Computed values

According to r²SCAN+rVV10, Bi2KCs2Br9 (P-3m1) has a unit cell volume (14 atoms) of 522.9 Å³. At the HSE12 level, PtSrBaI (P21/m) shows a volume of the conventional unit cell of 286.0 Å³ and a number of atoms in the cell of 8. At the LDA level, lithium niobite (NbLiO2) shows a unit cell volume (Z = 2) of 73.15 Å³. According to SCAN, TiAl3-type Pd3Ta has a volume of the unit cell of 119.6 Å³ and a number of atoms in the cell of 8. According to BEEF-vdW, Ga2PdLa (Cmcm) has a unit cell volume (16 atoms) of 352.6 Å³ and a volume per atom of 22.04 Å³. According to GGA-PBE, Mn3W2Si (P63/mmc) has a conventional cell volume (12 atoms) of 152.6 Å³ and a volume per atom of 12.72 Å³. According to r²SCAN, Al4InCuS8 (F-43m) has a unit cell volume of 1033 Å³ and a number of formula units Z of 4. According to r²SCAN, CoBi8Si7O28 (P1) has a unit cell volume of 616.4 Å³ and a number of formula units Z of 1. At the r²SCAN level, Al3Er2N5 (Pca21) shows a unit cell volume (80 atoms) of 972.8 Å³. At the HISS level, Sn2Cd2P3Sb (C2) shows a unit cell volume of 433.4 Å³ and a number of formula units Z of 2. At the r²SCAN level, FeNiO3 (R3) shows a volume of the conventional unit cell (hexagonal axes) of 284.1 Å³ and a number of formula units Z of 6. According to TM, ZrN (P-62m) has a cell volume of 78.77 Å³, a number of atoms in the cell of 6 and a volume per atom of 13.13 Å³. According to GGA-PBE, BiNa3 (Fm-3m) has a volume of the unit cell (16 atoms) of 454.6 Å³. According to GGA-PBE, beta-BiKS2 has a conventional cell volume (hexagonal axes, Z = 3) of 333.9 Å³. According to LDA, SrLaNi4 (F-43m) has a unit-cell volume (24 atoms) of 367.4 Å³ and a volume per atom of 15.31 Å³. According to GGA-PBE, WC-type MoC has a unit cell volume of 20.74 Å³ and a number of formula units Z of 1. According to r²SCAN, ThLiF5 (P212121) has a unit cell volume (Z = 4) of 344.1 Å³. At the LDA level, MnPt2Se3 (P-3m1) shows a volume of the conventional unit cell of 222.1 Å³ and a number of atoms in the cell of 12. At the r²SCAN+rVV10 level, Li2CsCl3 (Pbcn) shows a volume of the unit cell (Z = 4) of 605.3 Å³. At the GGA-PBE level, TaNb2TiSi4 (Pmm2) shows a volume of the unit cell of 125.5 Å³ and a number of atoms in the cell of 8. According to PET-MAD-S 1.6 (machine-learned potential), Zr2Pb4C3Ge3 (P3m1) (remark: doubtful: it relaxed to a cell whose proportions differ from the given one's by over 8%) has a unit cell volume (Z = 1) of 278.0 Å³. At the HSE level, SD-Li2PO2N shows a cell volume of 228.5 Å³ and a number of formula units Z of 4. According to r²SCAN, MoHfN2 (P63/mmc) has a cell volume V (8 atoms) of 87.20 Å³. According to r²SCAN, AlBeU (C2/m) has a cell volume of 197.8 Å³ and a number of formula units Z of 4. According to PET-OMat-S (machine-learned potential), Pt8SeS7 (P1) has a unit cell volume of 285.7 Å³, a number of atoms in the cell of 16 and a volume per atom of 17.85 Å³. At the GGA-PBEsol level, Rh2YSi (P63/mmc) shows a unit cell volume (Z = 6) of 388.8 Å³. According to HSE, TaZrSi (P-62m) has a conventional cell volume (9 atoms) of 160.3 Å³. At the r²SCAN+SOC level, CuLaMg (P4/nmm) shows a cell volume V (Z = 2) of 142.9 Å³. According to GGA-PBEsol, WNb3Si3Ge (Pm) has a unit-cell volume of 125.2 Å³, a number of formula units Z of 1 and a volume per atom of 15.65 Å³. At the r²SCAN level, CuSeS (Pmn21) shows a cell volume V of 107.6 Å³ and a number of formula units Z of 2. At the GGA-PBE level, GaInPSb (Pmm2) shows a unit cell volume of 112.4 Å³ and a number of formula units Z of 1. At the SevenNet-l3i5 (machine-learned potential) level, Mo2TiZrC4 (C2/m) shows a unit cell volume of 176.1 Å³ and a number of formula units Z of 2.